crystal & space group & theory & remark & magnetic moment [μB/formula unit] \\
\hline
Cu₉Nb₁₀F₆₀ & I4/m & r2SCAN+U & the magnetic order is undecided & 1.00 \\